With r²SCAN + spin-orbit coupling, we obtain for n-type conduction in Ag2BaO4 [I41/a] (remark: The undoped crystal's own electrons and holes change the coefficient by 10 μV/K or more up to 10¹⁹ per cm³ at 900 K, and the second set's often at heavier doping and lower temperature too. Those values hang on the gap, and on giving electrons and holes the same relaxation time. r2SCAN usually makes a gap too narrow; The electrons are so heavy that they may hop rather than move in bands, which the calculation assumes) a Seebeck coefficient at 900 K (doping 1e+18 per cm³) of -200 μV/K, a Seebeck coefficient at 900 K (doping 1e+19 per cm³) of -648 μV/K, a Seebeck coefficient at 900 K (doping 1e+20 per cm³) of -478 μV/K and a Seebeck coefficient at 900 K (doping 1e+21 per cm³) of -280 μV/K. With r²SCAN + spin-orbit coupling, we obtain for electrons in PdSnS3 [C2/m] a Seebeck coefficient at 900 K (doping 1e+18 per cm³) of -636 μV/K, a Seebeck coefficient at 900 K (doping 1e+19 per cm³) of -448 μV/K, a Seebeck coefficient at 900 K (doping 1e+20 per cm³) of -259 μV/K and a Seebeck coefficient at 900 K (doping 1e+21 per cm³) of -120 μV/K. Calculations on p-type conduction in HgMg3Te4 [P-43m] with r²SCAN + spin-orbit coupling yield a Seebeck coefficient at 900 K (doping 1e+18 per cm³) of 681 μV/K, a Seebeck coefficient at 900 K (doping 1e+19 per cm³) of 484 μV/K, a Seebeck coefficient at 900 K (doping 1e+20 per cm³) of 290 μV/K and a Seebeck coefficient at 900 K (doping 1e+21 per cm³) of 124 μV/K. With HSE06 + spin-orbit coupling, we obtain for holes in Ag6SiO4(SeO4) [I41/amd] a Seebeck coefficient at 900 K (doping 1e+18 per cm³) of 94 μV/K, a Seebeck coefficient at 900 K (doping 1e+19 per cm³) of 440 μV/K, a Seebeck coefficient at 900 K (doping 1e+20 per cm³) of 260 μV/K and a Seebeck coefficient at 900 K (doping 1e+21 per cm³) of 81 μV/K. Calculations on electrons in Sr3Sc2Bi4 [C2/m] with r²SCAN + spin-orbit coupling (remark: The undoped crystal's own electrons and holes change the coefficient by 10 μV/K or more up to 10¹⁹ per cm³ at 300 K, up to 10²⁰ at 600 K and up to 10²¹ at 900 K, and the second set's often at heavier doping and lower temperature too. Those values, of which some even have their sign reversed, hang on the gap, and on giving electrons and holes the same relaxation time. r2SCAN usually makes a gap too narrow) yield a Seebeck coefficient at 900 K (doping 1e+18 per cm³) of 111 μV/K, a Seebeck coefficient at 900 K (doping 1e+19 per cm³) of 106 μV/K, a Seebeck coefficient at 900 K (doping 1e+20 per cm³) of 42 μV/K and a Seebeck coefficient at 900 K (doping 1e+21 per cm³) of -155 μV/K. Calculations on p-type conduction in Cl4Cs2Pt [P4/mmm] with r²SCAN + spin-orbit coupling (remark: The holes are so heavy that they may hop rather than move in bands, which the calculation assumes) yield a Seebeck coefficient at 900 K (doping 1e+18 per cm³) of 803 μV/K, a Seebeck coefficient at 900 K (doping 1e+19 per cm³) of 605 μV/K, a Seebeck coefficient at 900 K (doping 1e+20 per cm³) of 406 μV/K and a Seebeck coefficient at 900 K (doping 1e+21 per cm³) of 210 μV/K. With r²SCAN + spin-orbit coupling, we obtain for holes in Ba3Sr3Sb2N2 [P63/mmc] (remark: The undoped crystal's own electrons and holes change the coefficient by 10 μV/K or more up to 10¹⁸ per cm³ at 900 K, and the second set's often at heavier doping and lower temperature too. Those values hang on the gap, and on giving electrons and holes the same relaxation time. r2SCAN usually makes a gap too narrow. HSE06 gives these bands a gap of 1.25 eV) a Seebeck coefficient at 900 K (doping 1e+18 per cm³) of 521 μV/K, a Seebeck coefficient at 900 K (doping 1e+19 per cm³) of 374 μV/K and a Seebeck coefficient at 900 K (doping 1e+20 per cm³) of 205 μV/K. With HSE06 + spin-orbit coupling, we obtain for n-type conduction in As2P [C2/m] a Seebeck coefficient at 900 K (doping 1e+18 per cm³) of -661 μV/K, a Seebeck coefficient at 900 K (doping 1e+19 per cm³) of -464 μV/K, a Seebeck coefficient at 900 K (doping 1e+20 per cm³) of -272 μV/K and a Seebeck coefficient at 900 K (doping 1e+21 per cm³) of -115 μV/K.